* TaNb4W5 (P4/mmm): DFT-r2SCAN unit-cell volume 168.0 Å³, number of formula units Z 1, volume per atom 16.80 Å³
* RuCeH₃ (Pm-3m, no. 221): DFT-r2SCAN unit cell volume (5 atoms) 52.20 Å³
* CoAgSiGe (Pmc21): DFT-PBE unit cell volume 123.1 Å³, number of formula units Z 2
* CaCu2Sn2 (C2/m): r²SCAN+rVV10 cell volume 208.2 Å³, number of formula units Z 2
* Sn₂CdPbSe₄ (P2/m, no. 10): DFT-PBEsol volume of the unit cell (8 atoms) 207.1 Å³
* Sn₄Ta₂Sc (I4/mmm, no. 139): r²SCAN+D3(BJ)-ATM volume of the unit cell 300.5 Å³, number of formula units Z 2, volume per atom 21.46 Å³
* LiSbSe2 (C2/c): DFT-HSE06 unit-cell volume 385.9 Å³, number of formula units Z 4, volume per atom 24.12 Å³
* VS2 (P42/mnm): DFT-r2SCAN conventional cell volume (6 atoms) 104.1 Å³, volume per atom 17.35 Å³